At the r²SCAN level, rhombohedral B₃C₁₇ [R3̄, no. 148] shows a total spin moment of 0.00 μB per formula unit.
According to GGA-PBE, La2Th3O9 [P-3m1] has a total spin moment of 0.00 μB per formula unit.
According to GGA-PBE, cubic PtMnAs [F4̄3m, no. 216] has a total spin moment of 4.00 μB per formula unit.
At the r2SCAN+rVV10 level, La2YO3 [P-3m1] shows a total spin moment of 0.00 μB per formula unit.
At the r2SCAN+U level, barbosalite (Fe₃P₂O₁₀H₂) shows a total spin moment of 0.00 μB per formula unit.
At the r2SCAN+U level, rhombohedral MnAgCl₃ [R3̄, no. 148] shows a total spin moment of 0.00 μB per formula unit.
At the HSE level, cubic YAgCs₂Br₆ [Fm3̄m, no. 225] shows a total spin moment of 0.00 μB per formula unit.
According to MS-PBEl, Mg2NiO3 [P-3m1] has a total spin moment of 2.00 μB per formula unit.
According to r²SCAN, V7W3Si6 [P-62m] has a total spin moment of 0.00 μB per formula unit.
According to r²SCAN, FeRu4In5 [P4/mmm] (remark: another spin order may be lower) has a total spin moment of 2.58 μB per formula unit.
At the r²SCAN level, Cu3AlSe4 [I-42m] shows a total spin moment of 0.00 μB per formula unit.
At the r2SCAN+rVV10 level, monoclinic CuYKBr₆ [C2, no. 5] shows a total spin moment of 0.00 μB per formula unit.
At the r²SCAN level, Sc3Fe3BeSi2 [P-62m] shows a total spin moment of 6.8 μB per formula unit.
At the DFT-LDA level, Li3Dy [Fm-3m] (remark: another spin order may be lower) shows a total spin moment of 4.81 μB per formula unit.
According to r²SCAN, monoclinic PdMgY₂O₅ [P2₁, no. 4] has a total spin moment of 0.00 μB per formula unit.
According to r2SCAN+U, MgNiO2 [P4/mmm] has a total spin moment of 0.00 μB per formula unit.
At the PBE+U level, orthorhombic ReEu₃C₇ [Cmcm, no. 63] (remark: another spin order may be lower) shows a total spin moment of 21.16 μB per formula unit.
According to HSE, phenacite-type WLi₂O₄ has a total spin moment of 0.00 μB per formula unit.
According to PBE0, tetragonal TaO₅P [P4/nmm, no. 129] has a total spin moment of 0.00 μB per formula unit.
At the r²SCAN level, orthorhombic Co₆B [Cmcm, no. 63] (remark: the magnetic order is undecided) shows a total spin moment of 9.91 μB per formula unit.
At the r²SCAN level, hexagonal ZnCo₃Mg₂ [P6₃/mmc, no. 194] shows a total spin moment of 4.29 μB per formula unit.
According to HSE, hexagonal Hf₃Li₂O₇ [P6₃, no. 173] has a total spin moment of 0.00 μB per formula unit.
At the GGA-PBE level, rhombohedral BiFeLa₂O₆ [R3̄, no. 148] (remark: not the ground state) shows a total spin moment of 5.0 μB per formula unit.
At the GGA-PBEsol level, monoclinic InAuBa₆N₂ [Cm, no. 8] shows a total spin moment of 0.00 μB per formula unit.
At the HSE level, Ir3RhCo6 [P3m1] (remark: doubtful: the cell isn't fully relaxed; another spin order may be lower) shows a total spin moment of 14.56 μB per formula unit.
According to r²SCAN, tetragonal Al₂FeMo [P4/mmm, no. 123] has a total spin moment of 0.00 μB per formula unit.
At the r2SCAN+U level, monoclinic Zn₄La₆O₁₃ [Cm, no. 8] shows a total spin moment of 0.00 μB per formula unit.
According to PBEsol+SOC, tetragonal Co₂LaGeP [I4mm, no. 107] has a total spin moment of 1.41 μB per formula unit.
At the r2SCANh level, triclinic Zn₈Mg₁₆PoSe₁₅S₈ [P1, no. 1] shows a total spin moment of 0.00 μB per formula unit.
At the r²SCAN level, orthorhombic V₂K₉P₄F₅ [Fmm2, no. 42] (remark: the magnetic order is undecided) shows a total spin moment of 2.0 μB per formula unit.
According to r2SCAN+rVV10, cubic TaCdBa₂O₆ [Fm3̄m, no. 225] has a total spin moment of 0.00 μB per formula unit.
At the r²SCAN level, monoclinic Nb₂Sr₃CS₄ [C2/c, no. 15] shows a total spin moment of 0.00 μB per formula unit.